Simulation summary

Compound; Theory; Remark; Result
chalcopyrite-type ZnSnSb2(110) on a tetragonal CdSnAs2(110) substrate; HSE06; not checked against measurements; "E_v(ZnSnSb2) - E_v(CdSnAs2) 0.56 eV; E_c(ZnSnSb2) - E_c(CdSnAs2) 0.73 eV"
cubic SrTiO3(110) on a 2H delafossite AgAlO2(10-10) substrate; r2SCAN+rVV10 with HSE06 band edges; -; "E_v(SrTiO3) - E_v(AgAlO2) -1.72 eV; E_c(SrTiO3) - E_c(AgAlO2) -1.26 eV"
orthorhombic P(010) on an orthorhombic NdRhO3(100) substrate; r2SCAN+rVV10 with HSE06 band edges; 4f levels left out; "E_v(P) - E_v(NdRhO3) 1.41 eV; E_c(P) - E_c(NdRhO3) -0.46 eV"
cubic GaAs(110) on an orthorhombic Ge2ON2(110) substrate; r2SCAN+rVV10 with HSE06 band edges; -; "E_v(GaAs) - E_v(Ge2ON2) 2.79 eV; E_c(GaAs) - E_c(Ge2ON2) -0.358 eV"
B3 BeTe(100) on a cubic NaCl(100) substrate; r2SCAN+rVV10 with HSE06 band edges; -; "E_v(BeTe) - E_v(NaCl) 4.82 eV; E_c(BeTe) - E_c(NaCl) 0.518 eV"
tetragonal InGaSb2(001) [zincblende (100)] on a tetragonal CdSnAs2(100) substrate, fit 3; r2SCAN+rVV10; not checked against measurements; "E_v(InGaSb2) - E_v(CdSnAs2) 0.56 eV; E_c(InGaSb2) - E_c(CdSnAs2) 0.41 eV"
orthorhombic antiperovskite Ba3GeO(010) on a layered perovskite Ca3Ti2O7(100) substrate; r2SCAN+rVV10 with HSE06 band edges; -; "E_v(Ba3GeO) - E_v(Ca3Ti2O7) 3.42 eV; E_c(Ba3GeO) - E_c(Ca3Ti2O7) -0.0349 eV"
Pm-3m BaSnO3(110) on Fd-3m Gd2Ti2O7(110); r2SCAN+rVV10 with HSE06 band edges; 4f levels left out; "E_v(BaSnO3) - E_v(Gd2Ti2O7) -0.19 eV; E_c(BaSnO3) - E_c(Gd2Ti2O7) -2.09 eV"
tetragonal CuAlSe2(101) on a tetragonal AgGaS2(101) substrate; r2SCAN+rVV10 with HSE06 band edges; not checked against measurements; "E_v(CuAlSe2) - E_v(AgGaS2) 0.56 eV; E_c(CuAlSe2) - E_c(AgGaS2) 0.60 eV"
tetragonal ZnSiAs2(110) on a tetragonal ZnGeP2(110) substrate; r2SCAN+rVV10; not checked against measurements; "E_v(ZnSiAs2) - E_v(ZnGeP2) 0.19 eV; E_c(ZnSiAs2) - E_c(ZnGeP2) 0.12 eV"
hexagonal MoSe2(0001) on a monoclinic Ta2O5(100) substrate; r2SCAN+rVV10 with HSE06 band edges; -; "E_v(MoSe2) - E_v(Ta2O5) 3.47 eV; E_c(MoSe2) - E_c(Ta2O5) 0.19 eV"
tetragonal InGaSb2(001) [zincblende (100)] on a tetragonal BaTiO3(100) substrate; r2SCAN+rVV10 with HSE06 band edges; -; "E_v(InGaSb2) - E_v(BaTiO3) 3.55 eV; E_c(InGaSb2) - E_c(BaTiO3) 0.376 eV"
tetragonal BaSe3(100) on a rhombohedral Ga2O3(0001) substrate; r2SCAN+rVV10 with HSE06 band edges; -; "E_v(BaSe3) - E_v(Ga2O3) 3.29 eV; E_c(BaSe3) - E_c(Ga2O3) 0.51 eV"
P-3m1 Rb2PtC2(10-10) on Fm-3m MgS(100), fit 2; r2SCAN+rVV10 with HSE06 band edges; -; "E_v(Rb2PtC2) - E_v(MgS) 3.66 eV; E_c(Rb2PtC2) - E_c(MgS) 1.31 eV"
orthorhombic YCrO3(110) on a rhombohedral MgCN2(01-12) substrate; r2SCAN+rVV10 with HSE06 band edges; -; "E_v(YCrO3) - E_v(MgCN2) -0.20 eV; E_c(YCrO3) - E_c(MgCN2) -0.79 eV"
cubic BaSe(100) on a monoclinic Y2GeO5(10-1) substrate; r2SCAN+rVV10 with HSE06 band edges; -; "E_v(BaSe) - E_v(Y2GeO5) 2.34 eV; E_c(BaSe) - E_c(Y2GeO5) -0.856 eV"